First-principles data

- SnGe₂S₃ [P3m1, no. 156]: DFT-PBE cell volume V (Z = 1) 134.6 Å³, volume per atom 22.43 Å³